triclinic rubidium niobate was studied in r²SCAN, where its volume of the conventional unit cell equals 349.4 Å³, its number of atoms in the cell equals 20 and its volume per atom equals 17.47 Å³.
Within r²SCAN, hexagonal CaAuAs in P63/mmc is found to have a volume of the unit cell of 134.2 Å³, a number of atoms in the cell of 6 and a volume per atom of 22.37 Å³.
C15 TaV2 in Fd-3m was studied in r²SCAN, where its cell volume V (24 atoms) equals 359.0 Å³.
zinc-blende GaN in F-43m was studied in PBE, where its cell volume V (Z = 4) equals 94.24 Å³.
InN in F-43m was studied in HSE06, where its volume of the unit cell (8 atoms) equals 123.9 Å³.
Within PBEsol, rhombohedral CuZn3SbO6 in R-3c is found to have a volume of the conventional unit cell (hexagonal axes, 66 atoms) of 796.5 Å³.
Within PBEsol, tetragonal Cs2PoI6 in I4/m is found to have a volume of the conventional unit cell of 804.4 Å³ and a number of formula units Z of 2.
Within r2SCAN+rVV10, monoclinic LiNdO2 in P21/c is found to have a cell volume of 195.5 Å³ and a number of atoms in the cell of 16.